At the PET-OMat-S (machine-learned potential) level, Cd8Al (I4/mmm) shows an elastic tensor component C<sub>11</sub> of 40.05 GPa, an elastic tensor component C<sub>12</sub> of 51.72 GPa, an elastic tensor component C<sub>13</sub> of 34.62 GPa, an elastic tensor component C<sub>33</sub> of 54.28 GPa and an elastic tensor component C<sub>44</sub> of -4.43 GPa.
According to DFT-r2SCAN, Ti6Pt7Al16 (Fm-3m) has an average atomic basin volume of titanium from Bader analysis of 12.8 Å³, an average atomic basin volume of platinum from Bader analysis of 36.0 Å³ and an average atomic basin volume of aluminum from Bader analysis of 7.5 Å³.
At the DFT-r2SCAN level, orthorhombic Sr<sub>3</sub>(BH<sub>4</sub>)<sub>3</sub>(BO<sub>3</sub>) (Cmc2<sub>1</sub>) shows an energy above the convex hull of 0.0 meV per atom, an E<sub>coh</sub> per atom of 4.14 eV/atom and a crystallographic density D<sub>x</sub> of 2.49 g/cm^3.
At the r2SCAN+rVV10 level, Ba5La3Ga4O16 (P1) (remark: the magnetic order is undecided) shows a largest local moment of 0.11 Bohr magnetons, a magnetisation μ<sub>0M</sub> of 0.03 T, a magnitude of the spin polarisation of the Fermi-level density of states of 79 % and an E(lowest non-FM order) − E(FM) of 3 meV per magnetic atom.
At the r2SCAN+rVV10 level, Cs3RbAu2H6 (P-3m1) shows an E<sub>form</sub> of -0.26 eV/atom.
According to r2SCAN with HSE06 band edges, S on the P site in orthorhombic LaSi<sub>2</sub>P<sub>6</sub> (Cmc2<sub>1</sub>) (Wyckoff position 8b at (0.21, 0.12, 0.04)) has a (+/-) transition level above the valence band of 1.26 eV and a (+/-) transition level below the conduction band of 0.19 eV.
According to DFT-r2SCAN, orthorhombic Ti<sub>11</sub>Co<sub>4</sub>Ga<sub>9</sub> (Cmmm) has a Ti 3d PDOS at E<sub>F</sub> (states/eV/Ti atom) of 0.69, a Co 3d PDOS at E<sub>F</sub> (states/eV/Co atom) of 0.30, a Ga 4s PDOS at E<sub>F</sub> (states/eV/Ga atom) of 0.012 and a Ga 4p PDOS at E<sub>F</sub> (states/eV/Ga atom) of 0.13.
At the DFT-r2SCAN level, hexagonal Rb<sub>3</sub>GdSi<sub>2</sub>O<sub>7</sub> (P6<sub>3</sub>/mmc) shows an average atomic basin volume of rubidium from Bader analysis of 24.7 Å³, an average atomic basin volume of gadolinium from Bader analysis of 14.5 Å³, an average atomic basin volume of silicon from Bader analysis of 2.8 Å³ and an average atomic basin volume of oxygen from Bader analysis of 16.6 Å³.
At the DFT-HSE06 level, Fe on the Al site in amorphous Al<sub>50</sub>N<sub>50</sub> (mean of the individual site values) (remark: this method missed its lab check in oxides; a learned potential made the glass) shows an E<sub>t</sub> − E<sub>V</sub>, vertical transition -2 → -1 of 2.66 eV and a vertical CTL (-2 → -1) depth from the CBM of 0.85 eV.
According to DFT-r2SCAN, orthorhombic Ca<sub>2</sub>ZnHfS<sub>5</sub> (Cmc2<sub>1</sub>) (300 K) has a κ<sub>lat</sub> (a axis) of 2.7 W m⁻¹ K⁻¹, a lattice thermal conductivity along [010] of 0.98 W m⁻¹ K⁻¹ and a lattice thermal conductivity along [001] of 0.78 W m⁻¹ K⁻¹.
At the DFT-r2SCAN level, monoclinic Na<sub>2</sub>Zn<sub>2</sub>S<sub>3</sub> (P2<sub>1</sub>/c) shows a V/N of 21.3 Å^3/atom.
At the DFT-r2SCAN level, trigonal ordered Cd<sub>0.2</sub>Zn<sub>0.8</sub>S (P3m1) (300 K) shows a frequency ω at which the normalized cumulative κ<sub>L</sub> reaches 50% of 48 1/cm and a frequency ω at which the normalized cumulative κ<sub>L</sub> reaches 90% of 99 1/cm.